Calculated properties

Calculations on hexagonal CoTi$_3$Zr$_3$As$_2$ [P$\bar{6}$2m] with r2SCAN yield a formation energy of -0.81 eV atom⁻¹.
With HSE06, we obtain for monoclinic Ti$_2$V$_2$CN [Pm] (remark: doubtful: it includes the strain energy of another functional's geometry) a formation energy of -0.97 eV atom⁻¹.
Calculations on EuCdGeS4 [Ama2] with PBE yield a formation energy of -0.97 eV atom⁻¹.
Calculations on trigonal BiCoTlCl$_6$ [P312] with r²SCAN+rVV10 (remark: doubtful: it includes the strain energy of another functional's geometry) yield a formation energy of -1.14 eV atom⁻¹.